DFT results

Q: What does HSE06 + SOC give for mobile electrons in Ca2S2O7 [No. 2]?
A: The 900 K Seebeck coefficient when doped to 1e+18 carriers per cubic centimeter is -762 μV/K, the 900 K Seebeck coefficient when doped to 1e+19 carriers per cubic centimeter is -564 μV/K, the 900 K Seebeck coefficient when doped to 1e+20 carriers per cubic centimeter is -366 μV/K and the 900 K Seebeck coefficient when doped to 1e+21 carriers per cubic centimeter is -171 μV/K.

Q: What does DFT (r2SCAN) give for ordered CuIn0.5Ga0.5Se2(101) [No. 82] (terminated by Cu over Se and Cu and, on the other side, terminated by Se over Ga)?
A: The average surface energy of the two slab faces is 0.43 J m⁻² and the mean surface stress (fxx + fyy)/2 (tension positive) is 0.1 N/m.

Q: What does r2SCAN+rVV10 give for PtRb2I4Cl2 [No. 12]?
A: The average atomic basin volume of rubidium from Bader analysis is 28.4 Å^3, the average atomic basin volume of platinum from Bader analysis is 17.1 Å^3, the average atomic basin volume of iodine from Bader analysis is 44.4 Å^3 and the average atomic basin volume of chlorine from Bader analysis is 30.9 Å^3.

Q: What does DFT (r2SCAN) give for Ru6Mn5Ge [No. 65]?
A: The Drude plasma energy ħΩ_p is 3.14 eV, the root-mean-square Fermi velocity is 3.31 ×10⁵ m/s, the resistivity–mean free path product (ρλ) is 17.9 ×10⁻¹⁶ Ω m², the lowest plasma frequency ωp is 3.02 eV, the ħω_p (max) is 3.23 eV and the resistivity–mean free path product along the best axis is 16.4 ×10⁻¹⁶ Ω m².